| formula | space group | method | result |
|---|---|---|---|
| GaAl₃N₄ | Cm, No. 8 | PET-MAD-S 1.6 (machine-learned potential) | conventional cell volume 170.6 Å³; number of formula units Z 2 |
| In₄NPAs₂ | Cm, No. 8 | PET-MAD-S 1.6 (machine-learned potential) | conventional cell volume (Z = 2) 383.3 Å³ |
| ScZrRh6 | P4/mmm | r2SCAN | conventional cell volume 119.9 Å³; number of formula units Z 1 |
| BaPbHf2O6 | P4/mmm | LDA+U | conventional cell volume 137.9 Å³; number of atoms in the cell 10 |
| 2H-tantalum(IV) telluride | - | r2SCAN+rVV10 | conventional cell volume 165.4 Å³; number of formula units Z 2 |
| ZrTaC2 | P-3m1 | r2SCAN | conventional cell volume (12 atoms) 144.2 Å³; volume per atom 12.02 Å³ |
| GeSi9 | I-4 | r2SCAN | conventional cell volume 407.8 Å³; number of atoms in the cell 20 |
| CaMoO2S | P4/mmm | MACE-MPA-0 (machine-learned potential) | conventional cell volume 83.49 Å³; number of formula units Z 1 |
| TaVS₅ | Pm, No. 6 | PBEsol | conventional cell volume (Z = 1) 140.0 Å³ |
| Ti₃MnN | Pm3̄m, No. 221 | PBE | conventional cell volume (5 atoms) 68.90 Å³ |
| GaAlAsSb | R3m, No. 160 | PBE | conventional cell volume (hexagonal axes) 324.0 Å³; number of formula units Z 3 |
| α-Cd3P2 | P42/nmc | r2SCAN | conventional cell volume (Z = 8) 953.2 Å³ |
| Ni₉Ge₂Si | P4/mmm, No. 123 | r2SCAN | conventional cell volume (Z = 1) 129.7 Å³ |
| LaNiIn₂ | Cmmm, No. 65 | PBEsol | conventional cell volume (Z = 4) 368.0 Å³; volume per atom 23.00 Å³ |
| Ba₃CaMn₄O₁₂ | R32, No. 155 | PBE+U | conventional cell volume (hexagonal axes, 60 atoms) 740.4 Å³ |
| Ca₂SrUO₆ | R3̄, No. 148 | MACE-MPA-0 (machine-learned potential) | conventional cell volume (hexagonal axes) 487.5 Å³; number of atoms in the cell 30 |
| V6AlGa | Amm2 | PBEsol | conventional cell volume 213.2 Å³; number of formula units Z 2 |
| Y7Ir2Te2 | Imm2 | r2SCAN | conventional cell volume 594.7 Å³; number of atoms in the cell 22 |
| NaTl-type LiZn | Fd-3m | optB86b-vdW | conventional cell volume 230.1 Å³; number of atoms in the cell 16; volume per atom 14.38 Å³ |
| KAcNb₂O₇ | Cc, No. 9 | r2SCAN | conventional cell volume 608.1 Å³; number of formula units Z 4 |
| Ba₂TiOS₃ | Immm, No. 71 | r2SCAN+D3(BJ) | conventional cell volume 311.8 Å³; number of formula units Z 2; volume per atom 22.27 Å³ |
| InGa2N2Sb | Imm2 | PBEsol | conventional cell volume (Z = 2) 220.5 Å³; volume per atom 18.38 Å³ |
| In₄P₂BiSb | Pmm2, No. 25 | LDA | conventional cell volume 239.0 Å³; number of formula units Z 1 |
| SiSn | P3̄m1, No. 164 | PBE | conventional cell volume 110.1 Å³; number of formula units Z 2; volume per atom 27.52 Å³ |
| Rb2As3 | Fmmm | PET-OMat-S (machine-learned potential) | conventional cell volume 1498 Å³; number of formula units Z 8 |
| Sc2O3 | R-3c | PBE | conventional cell volume (hexagonal axes, 30 atoms) 358.8 Å³; volume per atom 11.96 Å³ |
| AlB₃N₂P₂ | Cm, No. 8 | PET-OMAD-S+D3(BJ) (machine-learned potential) | conventional cell volume (16 atoms) 189.5 Å³ |
| HgP2 | I4122 | SOGGA | conventional cell volume (12 atoms) 257.5 Å³ |
| Ru₃Ni | Imm2, No. 44 | HSE03 | conventional cell volume 101.2 Å³; number of atoms in the cell 8; volume per atom 12.65 Å³ |
| HfZrSi₄C₆ | Cm, No. 8 | SevenNet-l3i5 (machine-learned potential) | conventional cell volume 288.6 Å³; number of atoms in the cell 24 |
| AlB2-type ScB2 | P6/mmm | PBEsol | conventional cell volume 29.49 Å³; number of atoms in the cell 3 |
| SrMn₂B₂O₇ | R32, No. 155 | PBE+U | conventional cell volume (hexagonal axes) 574.6 Å³; number of formula units Z 3 |